Within DFT-r2SCAN, InGeSiP (Pmm2) is found to have an electronic part of the relative permittivity (εel) of 11.83.
YPdZn2Al (Imm2) was studied in HSEsol, where its lowest zone-center optical phonon frequency (negative if imaginary) equals 105.0 cm⁻¹.
ordered VMo₀.₇₅W₀.₂₅ (Fmmm, no. 69) was studied in DFT-PBEsol, where its lowest zone-center optical phonon frequency (negative if imaginary) equals 155.3 cm⁻¹.
Ga₄BiAs₃ (P4̄3m, no. 215) was studied in r²SCAN+rVV10, where its volume equals 24.6 Å³ per atom.
Within HSE06 with spin–orbit coupling, electrons in Ca3AsCl3 (Pm-3m) is found to have a maximum PF/τ at 300 K of 12 ×10¹⁰ W/(m K² s), a maximum PF/τ at 600 K of 34 ×10¹⁰ W/(m K² s) and a maximum PF/τ at 900 K of 62 ×10¹⁰ W/(m K² s).
Na₄Sr₃As₄ (Immm, no. 71) was studied in r²SCAN+rVV10 shifted to the HSE06 gap, where its long-wavelength index of refraction equals 2.86, its electronic part of the relative permittivity (εel) equals 8.20, its RI at 589 nm equals 3.17, its long-wavelength Δn equals 0.234, its Δn at 589 nm equals 0.431 and its direct optical absorption onset E_onset at 1 μm⁻¹ equals 0.71 eV.
Ho₂CF₂ (P3̄m1, no. 164) was studied in the Bethe-Salpeter equation for an X-ray absorption spectrum (on r²SCAN's bands), where its C K-edge XANES first-peak cross section (BSE) equals 2.40 Mb.
Within r²SCAN+U, Y₂Co(SO₄)₂(TeO₃)₂ (P1̄, no. 2) is found to have a Te-site Vzz of -49.1 ×10²¹ V/m², a η of the EFG at Te of 0.16, a S-site Vzz of 0.84 ×10²¹ V/m², a η of the EFG at S of 0.65, a magnitude of CQ(S) of 1.41 MHz and a frequency of the uppermost S NQR line of 0.756 MHz.
Within DFT-PBEsol, Sc₄SiGeS₂ (I4̄m2, no. 119) is found to have a K0 of 93 GPa.
The Hᵢ–Se(Si) complex in silicon-I was studied in DFT-HSE06, where its complex binding energy (positive means attraction) for EF at the VBM equals 0.53 eV, its complex binding energy (positive means attraction) for EF at midgap equals 1.64 eV, its complex binding energy (positive means attraction) for EF at the CBM equals 1.31 eV and its complex binding energy (positive means attraction) for neutral defects equals 1.82 eV.
Within DFT-r2SCAN, Hf₃Cu₂ (I4/mmm, no. 139) (under an applied pressure of 4 GPa) is found to have a lowest zone-center optical phonon frequency (negative if imaginary) of 87.31 cm⁻¹.
Within DFT-r2SCAN, Nb4Ge2C (Pbam) is found to have a ρ × λ (worst axis) of 25.7 ×10⁻¹⁶ Ω m².
Fe₁₅Si (Pm3̄m, no. 221) was studied in r²SCAN with spin–orbit coupling, where its orbital moment of Si for a-axis magnetisation equals 0.003 μ_B.
Electron transport in C₂H₃CuN₄ (P2₁/c, no. 14) was studied in r²SCAN with spin–orbit coupling, where its maximum PF/τ at 300 K equals 10 ×10¹⁰ W/(m K² s), its maximum PF/τ at 600 K equals 18 ×10¹⁰ W/(m K² s) and its maximum PF/τ at 900 K equals 24 ×10¹⁰ W/(m K² s).
Within r²SCAN shifted to the HSE06 gap, CaYAgSe₃ (P2₁/m, no. 11) is found to have a calculated absorption threshold measured from the band-gap energy of 0.65 eV, a direct optical absorption onset E_onset at 10 μm⁻¹ of 3.20 eV, an α_direct at λ = 589 nm of 0.55 per μm and a theoretical maximum power conversion efficiency of a 0.5 μm thick solar cell from direct absorption of 13.3 %.
Ca₂Pd₃AuAl₄ (P4̄m2, no. 115) was studied in DFT-r2SCAN, where its Ca-site Vzz equals 0.74 ×10²¹ V/m², its η of the EFG at Ca equals 0.04, its magnitude of CQ(Ca) equals 0.726 MHz and its frequency of the uppermost Ca NQR line equals 0.155 MHz.